| compound | symmetry | case | functional | remark | result |
|---|---|---|---|---|---|
| cubic mercury cadmium sulfide (HgCd3S4) | P-43m | hydrogen at an interstitial site | DD-RSH-CAM | - | transition level above valence band (+1/0) 2.10 eV; transition level below conduction band (+1/0) 0.01 eV |
| MgO | Fm-3m | Na on Mg's site next to Sc on Mg's site | PBE0 | at or just beyond a band edge in HSE06 | transition level above valence band (0/-1) 7.04 eV; transition level below conduction band (0/-1) 0.23 eV |
| trigonal HfMo2O8 | P-31c | niobium-for-hafnium substitution, site 4f at 1/3 2/3 0.03 | HSE06 hybrid DFT | - | transition level above valence band (+1/0) 3.62 eV; transition level below conduction band (+1/0) 1.04 eV; transition level above valence band (0/-1) 4.42 eV; transition level below conduction band (0/-1) 0.24 eV |
| orthorhombic Mg2SiO4 | Cmc2_1 | silicon self-interstitial | r2SCAN with HSE06 band edges | further charges may be stable | transition level above valence band (+4/+2) 2.77 eV; transition level below conduction band (+4/+2) 3.97 eV; transition level above valence band (+2/0) 4.84 eV; transition level below conduction band (+2/0) 1.90 eV |